Computed values

Formula & Symmetry & Theory & Result \\
\hline
TaAuAl & I4mm & r2SCAN & Ta 5d orbital occupancy per atom 4.2; centroid of the occupied Ta 5d PDOS (E_F = 0) -2.60 eV; Au 5d orbital occupancy per atom 9.5; centroid of the occupied Au 5d PDOS (E_F = 0) -5.96 eV; Al 3p orbital occupancy per atom 2.3; centroid of the occupied Al 3p PDOS (E_F = 0) -4.58 eV \\
In2CrF5 & P-1 & r2SCAN+U & In 5s orbital occupancy per atom 1.6; VBM-referenced center of mass of the occupied In 5s partial DOS -2.93 eV; In 5p orbital occupancy per atom 0.7; VBM-referenced center of mass of the occupied In 5p partial DOS -4.36 eV; Cr 3d orbital occupancy per atom 3.9; VBM-referenced center of mass of the occupied Cr 3d partial DOS -4.37 eV \\